Computed values

crystal & symmetry & functional & result \\
\hline
AgSF & P-1, #2 & DFT-r2SCAN & unit cell volume 102.5 Å³; number of formula units Z 2 \\
Mn$_2$NiCl$_6$ & P-31m, #162 & DFT-PBE & unit cell volume (9 atoms) 232.4 Å³ \\
In$_4$Ga$_3$P$_5$Bi$_2$ & R3m, #160 & DFT-PBEsol & unit cell volume (hexagonal axes) 892.5 Å³; number of formula units Z 3; volume per atom 21.25 Å³ \\
RuMn$_5$ & Cmmm, #65 & DFT-r2SCAN & unit cell volume 170.0 Å³; number of formula units Z 2 \\